Simulation summary

crystal & symmetry & functional & CIELAB lightness L* & color coordinate a* & b* value & CIELAB chroma C* \\
\hline
MoPdPt$_{14}$ & P4/mmm & r2SCAN & 90 & 0.00 & 2 & 2 \\
Mg$_6$PtSn$_2$ & Immm & r2SCAN & 71 & 7 & -8 & 11 \\
Mg$_2$Pd$_6$Te & P$\bar{6}$2m & r2SCAN & 83 & -1 & 12 & 12 \\
Sc2Pt4SnSi & Amm2 & r2SCAN & 75 & -2 & 3 & 3 \\